Compound, Space group, System, Functional, Result, expt.
hexagonal HoCuGe, P6₃/mmc, n-type carriers, DFT-HSE06, maximum power factor per unit relaxation time (PF/τ) at 300 K 3.1 ×10¹⁰ W/(m K² s); maximum power factor per unit relaxation time (PF/τ) at 600 K 13 ×10¹⁰ W/(m K² s); maximum power factor per unit relaxation time (PF/τ) at 900 K 26 ×10¹⁰ W/(m K² s), -
rhombohedral ordered Ga₀.₇₅Al₀.₂₅As, R3m, "neutral Ga vacancy defect (v_Ga) (site 6 of 6), 48-atom cell", DFT-r2SCAN, theoretical largest gap near EF 0.658 eV; theoretical occupied-unoccupied gap 0.000 eV, "Ga0.75Al0.25As (alloy, F-43m): band gap 1.81 eV (film, 300 K, direct, reflectivity)"
sillimanite (Al₂SiO₅), -, n-type carriers, r2SCAN with spin–orbit coupling, "S (600 K, doping 1e+18 cm⁻³) -475 μV/K; S (600 K, doping 1e+19 cm⁻³) -280 μV/K; S (600 K, doping 1e+20 cm⁻³) -111 μV/K", -
Ta2GaC MAX phase, P63/mmc, -, DFT-r2SCAN, ΔEf -0.58 eV per atom, -
trigonal ordered HfTe₁.₅Se₀.₅, P3̄m1, -, r2SCAN+rVV10, bare plasma frequency ωpl 0.79 eV; root mean square (RMS) electron velocity on the Fermi surface 3.16 ×10⁵ m/s; ρ0λ product 272 ×10⁻¹⁶ Ω m²; minimum plasma frequency 0.36 eV; largest intraband plasma frequency 0.94 eV; ρλ product along the best axis 203 ×10⁻¹⁶ Ω m², -
TaPt2, I4/mmm, -, DFT-r2SCAN, a-axis lattice constant 3.390 angstrom; c 8.434 angstrom; volumetric mass density 19.57 g/cm^3; mean NN distance 2.740 angstrom, -
tetragonal Zr₃Pd₄Sb₄, I4̄2m, -, r2SCAN shifted to the HSE06 gap, refractive index perpendicular to the c axis at 589 nm 5.51; refractive index along the c axis at 589 nm 5.99, -
monoclinic Rb₃LiPa₂Te₆, C2/m, -, r2SCAN+rVV10, Rb 4p orbital occupancy per atom 6.0; occupied Rb 4p band centre relative to the VBM -11.83 eV; Pa 6d orbital occupancy per atom 2.5; Pa 5f orbital occupancy per atom 1.8; occupied Pa 5f band centre relative to the VBM -0.67 eV; Te 5s orbital occupancy per atom 1.7, -
tetragonal Ta₈Sb, I4/mmm, -, DFT-PBEsol, density of states N(E) averaged over approximately EF ± 0.2 eV 0.977 states/eV per atom, -
hexagonal Mg₃Pt₃Al₂, P6₃/mcm, -, DFT-r2SCAN, DOS at the Fermi level (SOC included) 0.31 per eV per atom; cohesive energy Ec including the spin-orbit interaction 4.29 eV per atom, -
monoclinic Ni(IO₃)₂·4H₂O, P2₁/c, -, r2SCAN+rVV10, NN H–O separation 0.98 angstrom; NN I–O separation 1.81 angstrom; NN Ni–O separation 2.01 angstrom, -
orthorhombic MoCrMn, Imma, -, DFT-r2SCAN, imaginary part of the interband dielectric function at 3 eV 27; imaginary part of the interband dielectric function at 5 eV 12, -
monoclinic La₂In₂Sn, C2/m, -, DFT-r2SCAN, main component Vzz of the EFG tensor at Sn -2.53 ×10²¹ V/m²; EFG asymmetry parameter η at the Sn site 0.28, -
rhombohedral Na₃Y₃ZrS₈, R3̄m, -, DFT-r2SCAN, NN Zr–S separation 2.60 angstrom; NN Y–S separation 2.73 angstrom; NN Na–S separation 2.90 angstrom, -
hexagonal La₆FeBi₂, P6̄2m, -, r2SCAN+rVV10, ⟨q_Bader⟩(La) 0.85 e; ⟨q_Bader⟩(Fe) -1.63 e; ⟨q_Bader⟩(Bi) -1.74 e, -
orthorhombic CsDyZnTe₃, Cmcm, -, MS2, ΔEf -1.13 eV per atom, -